Mn2RuAl (F-43m) was studied in DFT-r2SCAN, where its D_calc equals 7.12 g/cm3, its formation energy with respect to competing phases equals 17 meV atom⁻¹, its cohesive energy per atom equals 4.47 eV atom⁻¹ and its electronic density of states at the Fermi level N(E_F) equals 0.34 per eV per atom.

LaMg2Zn4 (I4/mmm) was studied in DFT-r2SCAN (remark: elastically unstable), where its D_calc equals 5.50 g/cm3.

Within r2SCAN+rVV10, Zn5In2Sn5N12 (Pc) is found to have a D_calc of 6.66 g/cm3, a formation energy with respect to competing phases of 5 meV atom⁻¹ and a cohesive energy per atom of 3.84 eV atom⁻¹.

Ti8Al2BiSb (P-1) was studied in DFT-r2SCAN, where its D_calc equals 6.027 g/cm3, its ⟨d_NN⟩ equals 2.814 Å, its lattice parameter along the a axis equals 5.139 Å, its unit-cell edge length b equals 6.809 Å, its c-axis lattice parameter equals 7.280 Å and its average distance from Sb to its 12 nearest neighbors equals 2.956 Å.